At the r2SCAN with HSE06 band edges level, a vacant B site (Va_B) in calcite-type scandium borate in R3̄c, no. 167 shows a PL FWHM (300 K, electron capture, initial charge -2) of 0.70 eV.
At the r2SCAN with HSE06 band edges level, a vacant O site (Va_O) in Bi₂Si₃O₉ in P6₃/m, no. 176 (site 6h at 0.06 0.81 0.25) (remark: further charges may be stable) shows a PL FWHM (300 K, electron capture, initial charge +2) of 0.75 eV.
At the r2SCAN with HSE06 band edges level, a N dopant on an O site (N_O) in La₃InO₆ in Cmc2₁, no. 36 (site 4a at 0 0.47 0.73) (remark: further charges may be stable) shows a PL FWHM (300 K, electron capture, initial charge 0) of 0.58 eV.
At the r2SCAN with HSE06 band edges level, an Al dopant on a Ti site (Al_Ti) in TiSnO₄ in I4₁md, no. 109 (remark: further charges may be stable) shows a PL FWHM (300 K, electron capture, initial charge 0) of 0.67 eV.
At the r2SCAN with HSE06 band edges level, a Mn dopant on a Ti site (Mn_Ti) in barium tetratitanate (BaTi₄O₉) in Pmmn, no. 59 (site 4e at 0.25 0.63 0.25) (remark: further charges may be stable) shows a 300 K emission peak width (FWHM) for capture of a VBM hole by the -1 charge state of 0.70 eV.
According to r2SCAN with HSE06 band edges, a Zr dopant on a Li site (Zr_Li) in ferroelectric LN in R3c, no. 161 (remark: further charges may be stable) has a 300 K emission peak width (FWHM) for capture of a VBM hole by the +2 charge state of 0.56 eV.
According to r2SCAN with HSE06 band edges, a N dopant on an O site (N_O) in K₃Cd₂SbO₆ in C2/m, no. 12 (site 4i at 0.27 0 0.69) has a 300 K emission peak width (FWHM) for capture of a VBM hole by the -1 charge state of 0.53 eV.
At the r2SCAN+rVV10 with HSE06 band edges level, Si on Al's site in CuAlBr4 in P-42c shows a 300 K emission peak width (FWHM) for capture of a VBM hole by the 0 charge state of 0.55 eV.